We ran r²SCAN+D3(BJ)-ATM on BiGaSb2S6 [R3m] and found that its formation energy is -0.42 eV/atom.
When TaNbS4 [P3m1] (2 + 2 superlattice) is calculated with r²SCAN+D3(BJ), the formation energy is -1.28 eV/atom.
When Y2NiGe2 [C2/m] is calculated with r²SCAN, the formation energy is -0.89 eV/atom.
We ran r²SCAN on Na5Ti2F13 [C2/m] and found that its formation energy is -3.38 eV/atom.
We ran r²SCAN+rVV10 on Ti4AuAsN2 [P-6m2] (remark: doubtful: it includes the strain energy of another functional's geometry) and found that its formation energy is -1.38 eV/atom.
We ran r²SCAN on Zn2HgSeTe2 [Cm] and found that its formation energy is -0.49 eV/atom.
When Tl2SiCl6 [Fm-3m] is calculated with N12, the formation energy is -1.06 eV/atom.
When NaBaPt2Pb4 [Amm2] is calculated with r²SCAN, the formation energy is -0.51 eV/atom.